{"compound": "IrCoMn6", "space_group": "No. 65", "method": "DFT-r2SCAN", "magnitude of the spin contribution to the cobalt magnetic moment in the presence of SOC [μB]": 1.67, "magnitude of the spin contribution to the iridium magnetic moment in the presence of SOC [μB]": 0.26, "total m_s (with SOC) [μB per formula unit]": 8.44}
{"compound": "Cu2Nd4O7", "space_group": "No. 12", "method": "DFT-r2SCAN", "energy separation between the two highest valence bands [eV]": 0.20}
{"compound": "MgMnAu2O6", "space_group": "C2/c", "method": "r²SCAN+U", "cell volume per atom [Å^3/atom]": 12}
{"compound": "Ag5K7Sb4O16", "space_group": "No. 3", "method": "DFT-HSE06", "calculated E_gap [eV]": 2.4}
{"compound": "AuPdCaBa", "space_group": "No. 160", "method": "DFT-r2SCAN", "reflectance at a wavelength of 450 nm [%]": 49, "reflectance at a wavelength of 550 nm [%]": 49, "reflectance at a wavelength of 633 nm [%]": 56, "reflectance at a wavelength of 650 nm [%]": 56}
{"compound": "AlScSr2Se5", "space_group": "No. 36", "system": "(100) surface, top layer half a layer of AlScSr2Se5, then AlScSr2Se5, from the bulk band edges", "method": "r²SCAN+rVV10", "conduction band minimum below the vacuum level [eV]": 3.3}
{"compound": "NS2AsF6", "space_group": "No. 12", "experimental value": "density 2.66 g/cm³ (monoclinic, single crystal, 293 K, X-ray density, X-ray diffraction)", "method": "r²SCAN+rVV10", "distance to the convex hull [meV/atom]": 62, "E_coh [eV/atom]": 3.49, "mass per unit volume [g/cm3]": 2.93}
{"compound": "La2AlSi3", "space_group": "Imm2", "method": "DFT-r2SCAN", "spectral position of the reflectivity minimum [nm]": 450, "reflectivity at the dip wavelength [%]": 44}
{"compound": "MgLi2GeSe2S2", "space_group": "No. 5", "method": "DFT-PBEsol", "longitudinal wave velocity of the polycrystalline aggregate [km/s]": 4.270, "polycrystalline transverse sound velocity [km/s]": 2.157, "Debye temperature derived from elastic moduli [K]": 255.9}
{"compound": "Fe14MnSi", "space_group": "No. 65", "method": "DFT-r2SCAN", "intraband plasma frequency [eV]": 4.08, "root mean square (RMS) electron velocity on the Fermi surface [×10⁵ m/s]": 3.47, "λ × ρ_0 [×10⁻¹⁶ Ω m²]": 12.2, "lowest plasma frequency ω_p [eV]": 3.90, "maximum plasma energy ħω_p [eV]": 4.39, "best-axis ρλ [×10⁻¹⁶ Ω m²]": 9.94}
{"compound": "AlLuO3 perovskite", "method": "G0W0 from r²SCAN", "quasi-particle gap from single-shot GW [eV]": 8.85}
{"compound": "BaRhCuSb2", "space_group": "P4/nmm", "method": "DFT-r2SCAN", "Ba-site V_zz [×10²¹ V/m²]": 3.95, "electric field gradient asymmetry η at the barium nucleus": 0.00, "size of the Ba NMR quadrupolar coupling C_Q [MHz]": 22.5, "highest nuclear quadrupole resonance frequency of barium [MHz]": 11.3, "Rh-site V_zz [×10²¹ V/m²]": -5.52, "electric field gradient asymmetry η at the rhodium nucleus": 0.00}
{"compound": "Pb2SnS3", "space_group": "Immm", "system": "started as Imm2", "method": "DFT (LDA)", "E_f [eV/atom]": -0.6}
{"compound": "ZrMnGe", "space_group": "P4/nmm", "method": "DFT-r2SCAN", "modulus of elasticity in shear [GPa]": 79.2, "E-modulus [GPa]": 195, "Poisson's ratio": 0.23, "mass per unit volume [g/cm3]": 6.94, "bulk modulus (K) [GPa]": 119, "elastic anisotropy (universal index)": 0.41}
{"compound": "ScBiSe3", "space_group": "No. 11", "method": "r²SCAN+rVV10", "Bi 6s electron count per atom (filled states)": 2.0, "occupied Bi 6s band centre relative to the VBM [eV]": -10.33, "Bi 6p electron count per atom (filled states)": 2.3, "Sc 3d electron count per atom (filled states)": 1.6, "Se 4p electron count per atom (filled states)": 4.6, "occupied Se 4p band centre relative to the VBM [eV]": -2.29}
{"compound": "YZrMn4Ge4", "space_group": "P4/mmm", "method": "DFT-r2SCAN", "Y 4d electron count per atom (filled states)": 2.2, "centroid of the occupied Y 4d PDOS (E_F = 0) [eV]": -2.84, "Zr 4d electron count per atom (filled states)": 3.1, "centroid of the occupied Zr 4d PDOS (E_F = 0) [eV]": -2.13, "Mn 3d electron count per atom (filled states)": 5.7, "centroid of the occupied Mn 3d PDOS (E_F = 0) [eV]": -2.96}
{"compound": "La5Te4S", "space_group": "No. 139", "method": "r²SCAN+rVV10", "remark": "metallic, and in good metals electrons carry most of the heat", "K/G": 2.25, "longitudinal elastic wave velocity (v_l) [km/s]": 3.95, "transverse sound velocity [km/s]": 2.09, "mean sound speed [km/s]": 2.33, "Debye temp. [K]": 218, "κ_L,min [W/(m·K)]": 0.45}
{"compound": "CrY6Sb2", "space_group": "No. 189", "method": "r²SCAN+rVV10", "cell volume per atom [Å^3/atom]": 28}
{"compound": "PbSrCs2Sb2", "space_group": "No. 72", "method": "r²SCAN+rVV10", "size of the Sr NMR quadrupolar coupling C_Q [MHz]": 23.2, "highest nuclear quadrupole resonance frequency of strontium [MHz]": 3.82, "Pb-site V_zz [×10²¹ V/m²]": -8.90, "electric field gradient asymmetry η at the lead nucleus": 0.22, "Sb-site V_zz [×10²¹ V/m²]": -17.8, "electric field gradient asymmetry η at the antimony nucleus": 0.97}
{"compound": "monoclinic ZrO2", "system": "Mg–Ge complex (Mg_Zr–Ge_Zr)", "method": "PBE0", "remark": "the host may rearrange around Ge_Zr–Mg_Zr(0)", "binding energy (energy cost of separating the pair) for (Ge_Zr-Mg_Zr)^{0} formed from Ge_Zr^{0} + Mg_Zr^{0} [eV]": 0.72}
{"compound": "chalcopyrite GaAgSe2", "system": "CB electrons", "method": "HSE06 + SOC", "peak relaxation-time-normalized power factor at 300 K [×10¹⁰ W/(m K² s)]": 1.4, "peak relaxation-time-normalized power factor at 600 K [×10¹⁰ W/(m K² s)]": 3.8, "peak relaxation-time-normalized power factor at 900 K [×10¹⁰ W/(m K² s)]": 6.7}
{"compound": "Be2PoTe", "space_group": "No. 115", "system": "temperature: 300", "method": "DFT-HSE06", "c-axis lattice thermal conductivity at 300 K from the Boltzmann transport equation with HSE06 [W/(m·K)]": 37.53}
{"compound": "YRh4Sn3", "space_group": "R-3m", "method": "DFT-r2SCAN", "ε′(633 nm)": 3.0, "imaginary part of the relative permittivity at 633 nm": 14}
{"compound": "Sr4ZnIn3", "space_group": "P4/mmm", "method": "DFT-r2SCAN", "Zn 3d electron count per atom (filled states)": 10, "centroid of the occupied Zn 3d PDOS (E_F = 0) [eV]": -7.09, "In 5s electron count per atom (filled states)": 1.6, "centroid of the occupied In 5s PDOS (E_F = 0) [eV]": -5.14, "In 5p electron count per atom (filled states)": 2.7, "centroid of the occupied In 5p PDOS (E_F = 0) [eV]": -1.18}
{"compound": "inverse spinel Fe2NiO4", "space_group": "No. 74", "experimental value": "Fe2NiO4 (inverse spinel, Fd-3m): saturation moment per atom 0.329 μB (0 K)", "method": "optB86b-vdW", "magnetic moment [μ_B/atom]": 0.3}
{"compound": "AuMnHf2", "space_group": "No. 123", "method": "DFT-r2SCAN", "colour parameter L*": 74, "redness (a*)": 5, "colour coordinate b*": 8, "C* value in CIELAB color space": 9}
{"compound": "SnGeTe2", "space_group": "No. 160", "method": "AMSET without the carriers' screening of phonons (r²SCAN's bands fitted to HSE06's, with spin-orbit coupling)", "polar optical phonon (POP) fraction of intrinsic electron scattering at 300 K [%]": 81, "ratio of the maximum n-type power factor along the best axis to the worst-axis power factor at the same carrier concentration (AMSET, 300 K)": 1.3, "AMSET power factor at 300 K and optimal electron doping along the most favourable axis [μW/(cm K²)]": 39.2, "electrical conductivity at an electron concentration of 10¹⁹ cm⁻³ and 300 K (AMSET) [S/cm]": 342, "electron mobility at n = 10¹⁹ cm⁻³ and 300 K (AMSET) [cm²/Vs]": 213}
{"compound": "Sc5KSe8", "space_group": "No. 12", "method": "r²SCAN+rVV10", "electron effective mass for density of states calculations [m0]": 2.5, "N_C (300 K) [cm^-3]": 9.7e+19, "splitting between the lowest and second-lowest conduction bands [eV]": 0.23, "effective mass (holes) [m0]": 0.55, "DOS effective mass m*_DOS (holes) [m0]": 0.74, "effective valence band density of states (300 K) [cm^-3]": 1.6e+19}
{"compound": "Zr2YN3", "space_group": "No. 164", "system": "spin-orbit: if heavy", "method": "isotropic Eliashberg theory in r²SCAN", "isotropic Eliashberg T_c (r2SCAN, SOC-corrected where applicable) [K]": 8.8}
{"compound": "CuCo3Ca2", "space_group": "No. 166", "system": "in the unit cell of Ca2Co3Au", "method": "DFT-PBEsol", "average DOS within approximately ±0.2 eV of the Fermi level [states/eV per atom]": 0.792, "electron spin polarization in an energy window around E_F [%]": -50.19, "maximum spin magnetic moment on a single atom [μB]": 1.383}
{"compound": "Ag5PdY6", "space_group": "No. 65", "method": "DFT-r2SCAN", "modulus of elasticity in shear [GPa]": 29.7, "E-modulus [GPa]": 78.9, "Poisson's ratio": 0.33, "mass per unit volume [g/cm3]": 6.98, "bulk modulus (K) [GPa]": 75.9, "elastic anisotropy (universal index)": 0.06}
{"compound": "NbTi2Zr2Sr5N10", "space_group": "No. 75", "system": "wavelength: 1550, thickness: 10", "method": "r²SCAN+rVV10", "redness (a*)": 1, "b* component in CIE L*a*b* color space": -9, "chroma in the L*a*b* color space": 9, "flat-surface solar absorptance [%]": 77, "visible light transmission (VLT) at 10 nm film thickness [%]": 86, "spectral width of the hyperbolic region [eV]": 0.42}